First-principles data

With r2SCAN+rVV10 shifted to the HSE06 gap, we obtain for K2BiScSe4 (P2/m, no. 10) a static refractive index n(0) of 2.67, an electronic contribution to the dielectric constant of 7.13, an index of refraction at 589 nm of 2.99, a static electronic birefringence of 0.338, a birefringence (λ = 589 nm) of 0.551 and a lowest photon energy with direct absorption coefficient α_dir ≥ 1 μm⁻¹ of 2.78 eV.
Calculations on CaGd2O4 (Pnma, no. 62) with r2SCAN shifted to the HSE06 gap yield a static refractive index n(0) of 1.99, an electronic contribution to the dielectric constant of 3.96, an index of refraction at 589 nm of 2.03, a static electronic birefringence of 0.034, a birefringence (λ = 589 nm) of 0.037 and an Abbe's number of 39.
Calculations on Rb7GdFe6O2(PO4)8 (P-1, no. 2) with r2SCAN+U shifted to the HSE06 gap yield a static refractive index n(0) of 1.70, an electronic contribution to the dielectric constant of 2.89, an index of refraction at 589 nm of 1.73, a static electronic birefringence of 0.039, a birefringence (λ = 589 nm) of 0.050 and an Abbe's number of 26.
With r2SCAN+rVV10 shifted to the HSE06 gap, we obtain for C10H8Br2CdCl2N2 (P2_1/c, no. 14) a static refractive index n(0) of 1.84, an electronic contribution to the dielectric constant of 3.38, an index of refraction at 589 nm of 1.88, a static electronic birefringence of 0.327, a birefringence (λ = 589 nm) of 0.363 and an Abbe's number of 26.